Simulation summary

Zr3Cu6Ga5 (space group Immm) by r²SCAN -> plasma frequency 3.23 eV, Fermi-surface rms average of vF 3.97 ×10⁵ m/s, ρλ 20.8 ×10⁻¹⁶ Ω m², lowest plasma frequency ωp 2.43 eV, maximum plasma frequency 4.07 eV, resistivity × MFP along the best axis 12.9 ×10⁻¹⁶ Ω m²